## Ni₂CuAl intermetallic (Fm-3m)
DFT (r2SCAN) results
volume of the conventional unit cell (16 atoms): 180.0 Å³

## Ga₃In₃S₃Te₂Se (P31m)
rVV10 results
conventional cell volume (12 atoms): 341.0 Å³

## γ′-Fe₄C
DFT (PBE) results
volume of the conventional unit cell: 53.16 Å³
number of atoms in the cell: 5

## Ga₂PAs (F-43m)
DFT (PBEsol) results
cell volume V: 1366 Å³
number of formula units Z: 16
volume per atom: 21.34 Å³

## LiAgO (lithium silver oxide) (I4/mmm)
DFT (r2SCAN) results
cell volume V: 316.3 Å³
number of atoms in the cell: 24
volume per atom: 13.18 Å³

## YLaNi₄Ga₂ intermetallic (P-6m2)
r2SCAN+rVV10 results
cell volume V: 136.4 Å³
number of formula units Z: 1

## Li₃Cr₂O₅ (lithium chromium oxide) (P-1)
r2SCAN+U results
volume of the conventional unit cell (Z = 2): 170.4 Å³

## MgPbAsO₄F (C2/c)
DFT (r2SCAN) results
volume of the conventional unit cell: 424.7 Å³
number of atoms in the cell: 32
volume per atom: 13.27 Å³

## monoclinic indium(II) selenide (C2/m)
r2SCAN+D3(BJ) results
cell volume V (8 atoms): 214.9 Å³
volume per atom: 26.86 Å³

## La16CuO16Se3S8 (Cm)
DFT (r2SCAN) results
volume of the conventional unit cell (Z = 2): 1814 Å³

## Pd₂Se₃S (C2/m)
r2SCAN+rVV10 results
unit cell volume (24 atoms): 462.5 Å³

## HfS2 (Pca21)
TPSS results
unit cell volume: 236.3 Å³
number of atoms in the cell: 12
volume per atom: 19.69 Å³

## Hg₅STe₄ (R3m)
Stillinger-Weber (force field) results
cell volume V (hexagonal axes): 952.4 Å³
number of formula units Z: 3

## ZrO2 (Pca21)
DFT (r2SCAN) results
cell volume (Z = 4): 136.7 Å³

## HgCa₂O₂I₂ (C2/m)
SevenNet-0 (machine-learned potential) results
cell volume V (Z = 2): 363.0 Å³

## C₂N₄O₄Se₃ (C2/c)
r2SCAN+D3(BJ)-ATM results
unit cell volume (Z = 4): 837.9 Å³
volume per atom: 16.11 Å³